Task: estimate the HSE06 result for K₂TiSi₆O₁₅ [P1̄].
Answer: calculated minimum direct energy gap 5.32 eV and calculated E_g (with SOC) 5.27 eV

Task: estimate the r²SCAN result for PdAgZn₄ [C2/m].
Answer: unscreened plasma energy of the conduction electrons 7.95 eV, lowest principal unscreened plasma frequency 7.07 eV, lowest plasmon energy 12.05 eV, plasmonic quality factor −ε_1/ε_2 at 633 nm 1.4, solar absorptance of an opaque sample 24 % and visible light transmittance of a 10 nm film 34 %

Q: What does r2SCAN+rVV10 give for Na2LiGdBr6 [R3]?
A: The magnetization M is 0.7 μ_B/atom.

Experimentally, CdSnAs2 (I-42d) has a formation enthalpy of -60.7 kJ/mol.
Task: estimate the vdW-DF2 result for chalcopyrite CdSnAs2 [I-42d].
Answer: E_form -0.1 eV atom⁻¹

Q: What does r²SCAN give for Hg₂OCl [C2/c]?
A: The electron m* (∥ b) is 0.40 m_0, the conduction-band effective mass at 9° from the c axis is 1.2 m_0 and the electron effective mass at 9° from the normal to the bc plane is 2.2 m_0.

Q: What does r2SCAN+rVV10 give for Ce₂H₂IBr₃ [P3m1]?
A: The energy above hull (E_hull) is 1 meV per atom, the cohesion energy is 4.07 eV atom⁻¹, the crystal density is 5.24 g/cm^3 and the ΔH_f (incl. SOC) is -1.654 eV atom⁻¹.

Q: What does r2SCAN+rVV10 give for Pb₈Sn₇RuTe₁₆ [Cm]?
A: The E_form is -0.3 eV atom⁻¹.

Task: estimate the LDA result for YNi₂Ga [P6₃/mmc].
Answer: density of states within about 0.2 eV of the Fermi energy 0.559 states/eV per atom

Q: What does r²SCAN give for ordered NaGaAs₀.₇₅P₀.₂₅ [P1]?
A: The orientationally averaged effective hole mass (harmonic average) is 0.534 m_0.

Q: What does r2SCAN with HSE06 band edges give for Al_Mg in MgSiAsP [I2₁2₁2₁] (in the growth that favours it most)?
A: The midgap formation energy is 0.33 eV.

Q: What does r²SCAN give for TaMn2Pt [P4/mmm]?
A: The tantalum site moment is -0.90 μB, the manganese site moment is 3.12 μB and the platinum site moment is 0.09 μB.

Q: What does r²SCAN give for SrCu₆Sn₆ [Immm]?
A: The real part of the dielectric constant at a wavelength of 633 nm is -14 and the imaginary dielectric function ε_2(633 nm) is 28.

Q: What does r2SCAN+rVV10 give for Ta₄CTe₈ [Pbam]?
A: The N_5d(E_F) of Ta in states/(eV·Ta atom) is 0.52, the N_2p(E_F) of C in states/(eV·C atom) is 0.066, the N_5s(E_F) of Te in states/(eV·Te atom) is 0.007 and the N_5p(E_F) of Te in states/(eV·Te atom) is 0.25.

Task: estimate the r²SCAN result for Sc₂MoN₄ [P6₃mc].
Answer: E_form -1.3 eV atom⁻¹

Q: What does r2SCAN+rVV10 give for PtAgBi₂(022̄1) surface [P3̄m1]?
A: The surface formation energy is 0.8 J/m2.

Task: estimate the r2SCAN + spin-orbit coupling result for Cu₂HgSiSe₂S₂ [Fmm2] (remark: The undoped crystal's own electrons and holes change the coefficient by 10 μV/K or more up to 10¹⁸ per cm³ at 600 K and up to 10¹⁹ at 900 K, and the second set's often at heavier doping and lower temperature too. Those values, of which some even have their sign reversed, hang on the gap, and on giving electrons and holes the same relaxation time. r2SCAN usually makes a gap too narrow. HSE06 gives these bands a gap of 1.30 eV).
Answer: undoped Seebeck coefficient at 300 K in the density-of-states scattering model -890 μV/K, undoped Seebeck coefficient at 600 K in the density-of-states scattering model -420 μV/K and undoped Seebeck coefficient at 900 K in the density-of-states scattering model -261 μV/K

Task: estimate the r²SCAN result for Sc3As2Se [Immm].
Answer: arsenic electric field gradient (V_zz) 0.96 ×10²¹ V/m², η_Q(As) 0.39, absolute value of eQV_zz/h at the arsenic nucleus 7.21 MHz, As NQR frequency ν_NQR (highest line) 3.70 MHz, selenium electric field gradient (V_zz) -1.45 ×10²¹ V/m² and η_Q(Se) 0.10

Task: estimate the MACE-MPA-0 (machine-learned potential) result for Zr₂PtCo₃Si₂Ge₂ [Pmm2] (1 + 1 superlattice).
Answer: Hill-averaged shear modulus G_H 58.02 GPa, Hill-averaged Young's modulus 157.0 GPa, maximum zone-centre vibrational frequency of the computational cell 422.8 cm-1, Voigt-Reuss-Hill Poisson ratio ν_VRH 0.353, longitudinal wave velocity of the polycrystalline aggregate 5.493 km s⁻¹ and S-wave velocity of the polycrystalline material 2.617 km s⁻¹

Task: estimate the HSE06 result for ordered CaIn₀.₅Ga₀.₅N [P4mm] (at 9 GPa) (remark: without LO-TO splitting).
Answer: highest Γ-point phonon frequency 760 cm-1

Task: estimate the r²SCAN result for BiCuO₄ [Cmmm] (-1% biaxial strain in the (001) plane).
Answer: maximum first-shell bond length around oxygen 2.327 Å and out-of-plane strain ε_⊥ for the (001) orientation 0.843 %

Task: estimate the PBE0 result for Si on Hf's site next to a vacancy of Hf in HfSiO4 [I41/amd] (remark: the host may rearrange around Si_Hf–v_Hf(+2); the host may rearrange around v_Hf(+2)).
Answer: pairing energy for (Si_Hf–V_Hf)²⁺ formed from Si_Hf⁰ + V_Hf²⁺ (energy released on pairing) 1.90 eV

Task: estimate the HSE06 result for Oᵢ in SrMgB₂O₅ [P2₁/c] (remark: further charges may be stable).
Answer: (0/2-) charge transition level above the VBM 2.56 eV and (0/2-) charge transition level below the CBM 4.07 eV

Q: What does r²SCAN give for VWB2 [I41md] (along: 0 0 1)?
A: The theoretical tensile strength along c is 37.6 GPa.

Task: estimate the r2SCAN + spin-orbit coupling result for positive charge carriers (holes) in NaMgSb [P4/nmm].
Answer: (S²σ/τ)_max at T = 300 K 12 ×10¹⁰ W/(m K² s), (S²σ/τ)_max at T = 600 K 37 ×10¹⁰ W/(m K² s) and (S²σ/τ)_max at T = 900 K 60 ×10¹⁰ W/(m K² s)